DFT results

r2SCAN+rVV10 gives AlV2O5 (Cmcm) a formation enthalpy of -2.86 eV per atom. r²SCAN gives WO3 (tungstic oxide) (P6_3cm) a single-crystal elastic constant C11 of 213 GPa, a single-crystal elastic constant C12 of 87.2 GPa, a single-crystal elastic constant C13 of 88.5 GPa, a single-crystal elastic constant C33 of 170 GPa and a single-crystal elastic constant C44 of 56.1 GPa. r²SCAN gives RuGa3 (P42/mnm) an energy above hull (E_hull) of 0.0 meV per atom, a cohesive energy of the solid of 4.10 eV per atom and a ρ of 7.34 g/cm³. r2SCAN + spin-orbit coupling gives Fr2LiIr(CN)6 (Fm-3m) a VB spin splitting of 0.00 meV, an α (VB spin splitting) of 0.00 eV Å, a spin-orbit-induced spin splitting in the conduction band of 0.00 meV and a spin-splitting coefficient αCB of 0.00 eV Å. HSE gives O on N's site in BeCN2 (I-42d) a trap level Et − Ev (+/-) of 3.01 eV and a trap depth Ec − Et (+/-) of 2.80 eV. r2SCAN+rVV10 gives CsBiCuCl6 (C2) a formation enthalpy of -1.32 eV per atom. r²SCAN gives Li2LaTa2O7 (I4/mmm) a La 5d projected DOS at the Fermi level (states/eV per La atom) of 0.072, a La 4f projected DOS at the Fermi level (states/eV per La atom) of 0.21, a Ta 5d projected DOS at the Fermi level (states/eV per Ta atom) of 0.41 and an O 2p projected DOS at the Fermi level (states/eV per O atom) of 0.023. r²SCAN predicts that Y6MgIn5(001) surface (Cmmm) (outermost layer MgIn2, subsurface 3 Y) has a vacuum work function of 3.70 eV. r2SCANh gives BaVO3 (I4/mmm) a maximum on-site magnetic moment of 0.81 μB, a μ_0M_s of 0.19 T and an energy gain of the FM state over the most stable alternative spin configuration of 22 meV per magnetic atom. a hydrogen-like model (on r2SCAN's band mass) predicts that B on Be's site in BeZnGe2As4 (I-42m) (remark: a hydrogen-like estimate) has a donor level below the CBM of 0.01 eV and a depth of the deepest CTL from the closest band edge of 0.01 eV. r²SCAN gives ScPd6In8 (R-3) a mean Bader effective charge QB of Sc of 1.64 e, a mean Bader effective charge QB of Pd of -0.85 e and a mean Bader effective charge QB of In of 0.43 e. HSE06 + spin-orbit coupling predicts that electrons in the conduction band of 4H-stannic selenide (P6_3mc) has a Seebeck coefficient S at T = 900 K and doping concentration 1e+18 cm⁻³ of -559 μV K⁻¹, a Seebeck coefficient S at T = 900 K and doping concentration 1e+19 cm⁻³ of -401 μV K⁻¹, a Seebeck coefficient S at T = 900 K and doping concentration 1e+20 cm⁻³ of -213 μV K⁻¹ and a Seebeck coefficient S at T = 900 K and doping concentration 1e+21 cm⁻³ of -81 μV K⁻¹. HSE gives Rh2PdSi (P4/mmm) a calculated Eg of 0.00 eV. r2SCAN+rVV10 shifted to the HSE06 gap predicts that Mg2Ga2Se2S3 (P-3m1) has a no(589 nm) of 2.50 and a refractive index nc at 589 nm of 2.54. r²SCAN predicts that Zn2Ga5Al2 (P-1) has a shortest Zn–Ga bond length of 2.60 angstrom, a shortest Ga–Al bond length of 2.68 angstrom and a closest Ga–Ga contact distance of 2.68 angstrom. r²SCAN predicts that AgInSe2 (P42/m) (+1% uniaxial strain along [100], other dimensions held) has a strain energy Es of 0.075 meV per atom and a uniaxial normal stress (compression negative) of 0.106 GPa. r²SCAN gives LiGaGe-type lithium zinc antimonide a single-crystal elastic constant C11 of 99.9 GPa, a single-crystal elastic constant C12 of 43.0 GPa, a single-crystal elastic constant C13 of 18.0 GPa, a single-crystal elastic constant C33 of 106 GPa and a single-crystal elastic constant C44 of 28.3 GPa. PBEsol+SOC gives TiZrCN (R3m) a density of states within about 0.2 eV of the Fermi energy of 0.312 states/eV per atom and an average Fermi velocity of 6.464 10⁵ m/s. r²SCAN gives LiBaBS3 (P21/c) an average phonon frequency of the Li atoms of 295 cm-1, an average phonon frequency of the Ba atoms of 76 cm-1, an average phonon frequency of the B atoms of 622 cm-1 and an average phonon frequency of the S atoms of 226 cm-1. SevenNet-0 (machine-learned potential) predicts that La4YAu5(110) surface (P4/mmm) (slab thickness = 10.4 Å) has a γ_surf of 0.51 J/m^2. r²SCAN predicts that ZrFeZn4 (F-43m) has a closest Zn–Zn contact distance of 2.49 angstrom, a shortest Fe–Zn bond length of 2.93 angstrom and a shortest Zr–Zn bond length of 2.93 angstrom. AK13 gives half-Heusler NbRuSb a calculated min. direct gap of 1.568 eV. r²SCAN gives Sc4RuRh3 (I4/mmm) a principal EFG component Vzz at the Sc site of 0.14 ×10²¹ V/m², an EFG asymmetry parameter η at the Sc site of 0.72, an absolute value of eQV_zz/h at the scandium nucleus of 0.763 MHz, a highest zero-field quadrupole resonance frequency of the Sc nuclei of 0.154 MHz, a principal EFG component Vzz at the Ru site of 0.42 ×10²¹ V/m² and an EFG asymmetry parameter η at the Ru site of 0.00. r2SCAN+rVV10 gives haydeeite (Cu3Mg(OH)6Cl2) an energy above hull (E_hull) of 0.0 meV per atom, a cohesive energy of the solid of 3.90 eV per atom and a ρ of 3.39 g/cm³. r²SCAN predicts that NaAg(NO2)2 (sodium silver nitrite) (Fdd2) has a phonon cut-off frequency ν_max of 1380 cm-1, a highest zone-centre LO frequency of 1380 cm-1, a first moment of the normalized phonon density of states of 408 cm-1, a Debye temperature θD from the average phonon frequency of 783 K, a widest gap in the phonon density of states of 485 cm-1 and a zero-point vibrational energy (ZPVE) of 75.9 meV per atom. r²SCAN predicts that Ti5Si(10-11) surface (R32) (outermost layer half a plane of Ti, subsurface Ti and Ti) has a vacuum work function of 3.48 eV. r2SCAN shifted to the HSE06 gap gives SrMgAsF (P4/nmm) a calculated absorption onset relative to the band gap of 0.77 eV, a direct optical absorption onset E_onset at 10 μm⁻¹ of 3.47 eV, a 589 nm absorption coefficient due to k-conserving transitions of 0.00 per μm and an ideal solar cell efficiency for a 0.5 μm thick absorber with direct absorption only of 5.1 %. r²SCAN gives Pd3CuGe2 (Ibam) a width of the hyperbolic region of 0.00 eV and an average imaginary part of the interband relative permittivity (800–2500 nm) of 32. HSE gives Rb2Al2BiAsH2 (Pm) (1 + 1 superlattice) a mean separation ⟨d⟩ between bismuth and its 3 closest neighbors of 2.738 angstrom and a mean separation ⟨d⟩ between arsenic and its 3 closest neighbors of 2.519 angstrom. r2SCAN+U shifted to the HSE06 gap predicts that NaUBr5 (C2/c) has a long-wavelength limit of the optical refractive index n∞ of 1.79, an electronic dielectric constant of 3.22, a real part of the complex refractive index at 589 nm of 1.84, a long-wavelength Δn of 0.071, a birefringence at a wavelength of 589 nm of 0.084 and a constringence of 22. HSE predicts that Sc2CuAgSn2S6 (Cm) has a calculated Eg of 1.59 eV. r2SCAN+D3(BJ) gives zinc-blende ZnSe (F-43m) a calculated Eg of 1.94 eV. In experiments on ZnSe (F-43m), the band gap is 2.7 eV (zincblende, 298 K).